* Sc4RuRh3 (I4/mmm): DFT (r2SCAN) reflectance (450 nm) 34 %, reflectance (550 nm) 42 %, reflectance (633 nm) 57 %, reflectance (650 nm) 59 %
* PrIr2B2 (Fddd): DFT (r2SCAN) reflectance (450 nm) 44 %, reflectance (550 nm) 38 %, reflectance (633 nm) 36 %, reflectance (650 nm) 36 %
* ZrOs2 (P63/mmc): DFT (r2SCAN) reflectance (450 nm) 58 %, reflectance (550 nm) 62 %, reflectance (633 nm) 65 %, reflectance (650 nm) 65 %
* Ti4ZnAlC2 (P-6m2): DFT (r2SCAN) reflectance (450 nm) 46 %, reflectance (550 nm) 41 %, reflectance (633 nm) 41 %, reflectance (650 nm) 41 %